First-principles data

Within r2SCAN, the (10-11) surface of Cu3VTe3S in R3m (ending in half a plane of Cu over 2 Te, from the bulk band edges) is found to have a surface electron affinity of 3.55 eV.
Within r2SCAN, the (010) face of NaHgSe in C2/m, no. 12 (10.7 Å film) is found to have a surface electron affinity of 3.15 eV.
The (100) surface of Fr4RbBr5 in Immm (7.7 Å film) was studied in r2SCAN, where its surface electron affinity equals 1.44 eV.
The (11-20) face of InAl4As4Sb in R3m, no. 160 (8.3 Å film) was studied in r2SCAN, where its surface electron affinity equals 4.03 eV.
The (110) face of zinkosite (anhydrous zinc sulfate) (O-terminated, with O beneath, from the bulk band edges) was studied in r2SCAN, where its surface electron affinity equals 3.58 eV.
Within HSE06, neutral Pd_Se (3-fold site) in a sheet of Pd2Se3 (20-atom cell) is found to have an electron affinity of 4.53 eV.
Within HSE06, the (11-1) face of lanthanum fluoride molybdate in C2/m, no. 12 (O-terminated, with MoO and O beneath, from the bulk band edges) is found to have a surface electron affinity of 4.76 eV.
The (210) face of schafarzikite-type MnSb2O4 (terminated by a half-occupied layer of Mn, with SbO2 beneath, from the bulk band edges) was studied in HSE06, where its surface electron affinity equals 2.54 eV.